Within DFT (r2SCAN), HfZrTiRh [Imm2] is found to have a relative change in magnetic moment per unit volumetric strain, (dM/M)/(dV/V) of 3.07 and a bulk modulus B of 132 GPa.

Within r2SCAN+rVV10, Ge1 Ni5 S2 [I4/mmm] is found to have a relative change in magnetic moment per unit volumetric strain, (dM/M)/(dV/V) of 1.80 and a bulk modulus B of 58.7 GPa.

Within DFT (r2SCAN), manganese cobalt phosphide (Mn3CoP4) [Pm] is found to have a relative change in magnetic moment per unit volumetric strain, (dM/M)/(dV/V) of 2.42 and a bulk modulus B of 121 GPa.

Within DFT (r2SCAN), NbVPd4 [Pmmm] is found to have a relative change in magnetic moment per unit volumetric strain, (dM/M)/(dV/V) of 2.42 and a bulk modulus B of 190 GPa.

Within DFT (r2SCAN), the Co-Ni-Ga compound Co4NiGa5 [P4/mmm] is found to have a relative change in magnetic moment per unit volumetric strain, (dM/M)/(dV/V) of 2.28 and a bulk modulus B of 179 GPa.

Ti3MnNi2Al3 [P-62m] was studied in DFT (r2SCAN), where its relative change in magnetic moment per unit volumetric strain, (dM/M)/(dV/V) equals 10.9 and its bulk modulus B equals 143 GPa.

Within r2SCAN+rVV10, Cr3VTe8 [P-1] is found to have a relative change in magnetic moment per unit volumetric strain, (dM/M)/(dV/V) of 0.45 and a bulk modulus B of 32.4 GPa.

Within DFT (r2SCAN), the Ba-Mg compound Ba8Mg [I4/mmm] is found to have a relative change in magnetic moment per unit volumetric strain, (dM/M)/(dV/V) of 0.80 and a bulk modulus B of 8.7 GPa.